Calculated properties

DFT-r2SCAN run on Ca8PdIn2 [C2/m, #12] finished: electronic DOS at the Fermi energy = 0.76 per eV per atom